DFT results

Task: estimate the r²SCAN+U result for K3Na3Ni4O8 (space group P1) (remark: the magnetic order is undecided).
Answer: magnetic moment 0.11 μB/atom

Q: What does r²SCAN+rVV10 give for rhombohedral RbLuS2(0001) covered by cubic FeCo(110), coincidence cell 2 (remark: this method failed a lab check: work of separation)?
A: The work of separation is 0.448 J/m².

Task: estimate the r²SCAN+SOC result for Pa3As4 (protactinium arsenide) (space group I-43d).
Answer: density of states within about 0.4 eV of the Fermi level 1.796 states/eV per atom

Task: estimate the PBEsol+DMFT at 600 K with a fixed double counting result for CoPd5Ge3 (space group P-62m) (double counting: fixed, bands: pbesol, kelvin: 600).
Answer: magnetic ions' share of the states at the poorer edge of the gap by DMFT, taken as 0 if there is no gap or a wide band sets it 0.00 %

Q: What does r²SCAN+U give for Ba4NiRe2O12 (barium nickel rhenium oxide) (space group R-3m)?
A: The electrons per atom (filled shells, O 2p) is 5.0 and the band centre from the valence band top (filled shells, O 2p) is -2.12 eV.

Q: What does r2SCAN give for BC3Y3 (space group P4/mmm)?
A: The colour CIELAB (L*) is 60, the colour CIELAB (a*) is 3, the colour CIELAB (b*) is -2 and the colour CIELAB (C*) is 4.

Q: What does r2SCAN give for YAu/ZnO(000-1)?
A: The interface energy is -3.98 J/m².

Q: What does r2SCAN give for intermetallic Y2RhCuGa4 (space group Amm2)?
A: The mean Bader charge (Y) is 1.65 e, the mean Bader charge (Rh) is -1.30 e, the mean Bader charge (Cu) is -0.71 e and the mean Bader charge (Ga) is -0.33 e.

Q: What does r2SCAN give for La3Y3InGa2Ge3 (space group C2)?
A: The volume is 26.3 Å³/atom.

Task: estimate the HSE06 result for a complex of the nitrogen vacancy and a germanium-for-aluminum substitution in AlN (aluminum nitride) (remark: a lower state of Ge_Al–v_N(-3) may be missing).
Answer: net spin moment (charge -3) 1 μB

Task: estimate the r²SCAN+SOC result for Mg2N4SiSn (space group I-42m).
Answer: r2SCAN gap with the coupling 1.82 eV

Task: estimate the r2SCAN result for Hf2Ru5ZnB2 (hafnium ruthenium zinc boride) (space group P4/mbm).
Answer: colour CIELAB (L*) 73, colour CIELAB (a*) 1, colour CIELAB (b*) -3 and colour CIELAB (C*) 3

Q: What does r²SCAN with HSE06 band edges give for a native oxygen interstitial in As2Ba3O8 (space group R-3m) (at the chemical potential limit most favorable to the defect) (remark: further charges may be stable)?
A: The formation energy with Fermi level at valence band top (charge +1) is 1.16 eV, the formation energy with Fermi level at valence band top (charge 0) is 2.62 eV, the formation energy with Fermi level at valence band top (charge -1) is 5.57 eV and the formation energy with Fermi level at valence band top (charge -2) is 8.68 eV.

Task: estimate the r2SCAN result for Hf2TaFe5B2 (hafnium tantalum iron boride) (space group P4/mbm).
Answer: nearest neighbours (Fe–B) 2.10 Å, nearest neighbours (Ta–Fe) 2.55 Å and nearest neighbours (Hf–B) 2.56 Å

Task: estimate the PBEsol result for wurtzite BeS.
Answer: formation energy -1.11 eV/atom
When BeS (zincblende, F-43m) is measured, the formation enthalpy is -56 kcal/mol (298.15 K, solution calorimetry).

Task: estimate the HSE06, with r²SCAN's spin-orbit correction result for ilmenite-type O3SbTl.
Answer: calculated band gap in the photodiode 3.19 eV